First-principles data

* Lu<sub>3</sub>NiGa<sub>5</sub> in P-62m, #189: r²SCAN degree of current spin polarization (negative when minority-spin dominated) 0.00 %
* In<sub>2</sub>Ga<sub>7</sub>AlAs<sub>10</sub> in P1, #1: r²SCAN+rVV10 decomposition energy (negative if stable) 8 meV/atom, cohesive energy 3.48 eV atom⁻¹
* RbLiCeO<sub>3</sub> in Cmcm, #63: HSE06, with a core hole and no reference average O 1s binding energy (HSE06, core hole) 525.85 eV
* MgAg<sub>4</sub>Sn in C2/m, #12: r²SCAN average Bader charge of Mg 1.58 e, average Bader charge of Ag -0.38 e, average Bader charge of Sn -0.08 e
* β-SiC: PBE+D3 lattice parameter along the a axis 4.349 angstrom [observed: a = 4.36 Å (3C, 300 K)]
* monolayer SnS on Tl(0001): r²SCAN+rVV10 work of separation without relaxation 0.501 J m⁻², out-of-plane spacing between the 2D layer and the electrode 3.11 angstrom, WF of the contact 3.61 eV, VL shift on addition of the two-dimensional layer 0.126 eV
* ZnGaF<sub>5</sub> in Immm, #71: HSE06+BSE binding energy E<sub>b</sub> of the lowest-energy direct exciton 1.688 eV, 589 nm refractive index with excitonic contributions included 1.498
* FePd<sub>7</sub> (110) in Fm-3m, #225, terminated by half a plane of Pd over FePd<sub>3</sub>: r²SCAN magnetization integrated within the sphere around each topmost Pd atom 0.36 μ_B, magnetization integrated within the sphere around each topmost Fe atom 3.63 μ_B
* Ti<sub>8</sub>C<sub>5</sub> in R-3m, #166, Ti diffusion via vacancies, path: the easiest: r²SCAN on a learned potential's paths E<sub>mig</sub> 3.45 eV
* CaNi<sub>2</sub>Sb in R-3m, #166: r²SCAN imaginary part of the dielectric constant due to interband transitions at 0.5 eV 34, imaginary part of the dielectric constant due to interband transitions at 0.75 eV 17, imaginary part of the dielectric constant due to interband transitions at 1 eV 8.7, imaginary part of the dielectric constant due to interband transitions at 1.25 eV 15, imaginary part of the dielectric constant due to interband transitions at 1.5 eV 14, imaginary part of the dielectric constant due to interband transitions at 2 eV 10
* C<sub>2</sub>H<sub>4</sub>Se<sub>2</sub> in Pna2<sub>1</sub>, #33: DD-RSH-CAM theoretical band gap E<sub>g</sub> 3.59 eV
* amorphous Ge<sub>0.19</sub>Te<sub>0.12</sub>Se<sub>0.47</sub>S<sub>0.22</sub>: r²SCAN+rVV10 (remark: a learned potential made the glass) average Ge Born effective charge Z* 2.51 e, average S Born effective charge Z* -1.20 e, average Se Born effective charge Z* -0.62 e, average Te Born effective charge Z* 0.67 e
* hexagonal TiB<sub>2</sub>(10-11)/rhombohedral CaMgC<sub>2</sub>O<sub>6</sub>(21-34) interface: r²SCAN+rVV10 minimum interfacial distance 1.53 angstrom, interface dipole potential step ΔV 1.12 eV
* AgBi<sub>3</sub>Se<sub>5</sub> in C2/m, #12: r²SCAN+rVV10 theoretical minimum direct band gap with spin-orbit coupling 0.15 eV
* LiTc6Ir in P-6m2: r²SCAN formation energy per atom -0.02 eV atom⁻¹
* α-quartz GeO<sub>2</sub> in P3<sub>1</sub>21, #152, pair made of Si substituting for Ge and Y substituting for Ge: HSE (remark: Si_Ge–Y_Ge can rearrange into a lower defect) defect magnetic moment μ in the q = 0 state 1 μ_B, defect magnetic moment μ in the q = -1 state 0 μ_B
* Ti<sub>3</sub>GaH in Pm-3m, #221: r²SCAN real part of the dielectric constant at a wavelength of 633 nm -3.1, dielectric loss factor ε″ at 633 nm wavelength 17
* TaNbNi (100) in Fddd, #70, 3.8 Å thick: SG4 WF 4.29 eV
* Ta<sub>4</sub>Nb<sub>4</sub>Ru in I4/mmm, #139: r²SCAN B<sub>0</sub> 204 GPa
* CoNi<sub>2</sub>Sn<sub>4</sub> in C2/m, #12: r²SCAN real part of the dielectric constant at a wavelength of 633 nm 1.8, dielectric loss factor ε″ at 633 nm wavelength 21
* Ni9SnSb2 in P4/mmm: r²SCAN Sb 5s electron count per atom (filled states) 1.6, occupied Sb 5s band center relative to the Fermi level -11.13 eV, Sb 5p electron count per atom (filled states) 3.5, occupied Sb 5p band center relative to the Fermi level -5.54 eV
* C<sub>8</sub>H<sub>20</sub>N<sub>6</sub>O<sub>4</sub>S<sub>2</sub> in P-1, #2: r²SCAN+rVV10 B<sub>0</sub> 18 GPa
* Na4Sn3S8 in C2/c: r²SCAN energy above the hull (EAH) 28 meV/atom, cohesive energy 3.41 eV atom⁻¹, D<sub>calc</sub> 3.19 g/cm³, E<sub>form</sub> (SOC) -0.894 eV atom⁻¹ [observed: density 3.23 g/cm³ (monoclinic)]
* LaMg<sub>2</sub>Ga<sub>2</sub> in P4/mmm, #123: r²SCAN theoretical band gap E<sub>g</sub> 0.00 eV